First-principles data

RbBaCrCl6 in P-31c by r²SCAN+U+rVV10 => energy above the convex hull 99 meV/atom, crystallographic density Dx 2.91 g/cm^3
ordered Mg0.25Zn0.75S in P-43m, no. 215, V_{S} defect by r²SCAN with HSE06 band edges => no. of unpaired electrons for defect charge +2 0.00, no. of unpaired electrons for defect charge 0 0.00, no. of unpaired electrons for defect charge -1 1, no. of unpaired electrons for defect charge -2 0.00
Li6Nb7O14 in P63/m by SCAN => net spin moment 0.00 μB/atom
Ni2GaSi3 in C2221 by r2SCAN => reflectance at 450 nm 50 %, reflectance at 550 nm 47 %, reflectance at 633 nm 48 %, reflectance at 650 nm 48 %